KH2PO4 in P2/c was studied in r2SCAN, where its mean electron effective mass equals 0.53 m_e. GaF3 in Im-3 was studied in r2SCAN, where its mean electron effective mass equals 0.50 m_e. ZrMo2O8 in P-3m1 (at 3 GPa) was studied in SCAN+rVV10, where its mean electron effective mass equals 0.86 m_e. MgIn2O4 in Cmce was studied in r2SCAN, where its mean electron effective mass equals 0.22 m_e. Tl2HfI4Br2 in C2/m was studied in r²SCAN+rVV10, where its mean electron effective mass equals 1.10 m_e. Within r²SCAN+rVV10, C16H10N4 in C2 is found to have a mean electron effective mass of 6.20 m_e. Within r2SCAN, Cr2S3 in R-3c is found to have a mean electron effective mass of 1.80 m_e. Within r2SCAN, LiBaGaO3 in Cmcm is found to have a mean electron effective mass of 0.56 m_e.